B1 ScSe, -1% equibiaxial strain in (001) | DFT-PBEsol | calculated Eg: 0.00 eV
HfRe2S3Se2Te [Cm], -0.8% equibiaxial strain in (001) | DFT-HSE06 | calculated Eg: 0.85 eV
SiGe4C [P3m1], at 6 GPa | DFT-HSE06 | calculated Eg: 0.00 eV
Y-Rh-Au-Ag compound YRhAuAg [Pmmm] | vdW-DF3-opt2 | calculated Eg: 0.00 eV
In-Au-Ni-Sn compound InAuNiSn [P3m1], +1.5% equibiaxial strain in (11-20) | HSEsol+SOC | calculated Eg: 0.00 eV
ordered GeS0.75Te0.25 [C2/m] | BLYP | calculated Eg: 0.30 eV
Mn2HfF8 (manganese hafnium fluoride) [C2/m] | DFT-HSE06 | calculated Eg: 5.81 eV
AlSi6 (aluminum silicide) [Pmm2], non-spin-polarized | DFT-r2SCAN | calculated Eg: 0.00 eV
AgMg2GaO4 (silver magnesium gallium oxide) [I-42m], under +2.25% shear between [001] and [100] | DD-PBE0 | calculated Eg: 3.35 eV
NaMnO2 [P2/c] | DFT-HSE06 | calculated Eg: 3.45 eV
Mg3Y3ZnSi2 [P-62m] | DFT-HSE06 | calculated Eg: 0.00 eV
ZrCoH3 (zirconium cobalt hydride) [Cmcm] | DFT-HSE06 | calculated Eg: 0.00 eV
SrPuBr6 [R-3] | r²SCAN+U | calculated Eg: 1.14 eV
Al2SeSBr2 [Pm] | PBEsol+D3 | calculated Eg: 2.33 eV
CaLaFeSnO6 [Pc] | DFT-HSE06 | calculated Eg: 3.79 eV
WSi2As2P2 [R3m] | DFT-HSE06 | calculated Eg: 0.76 eV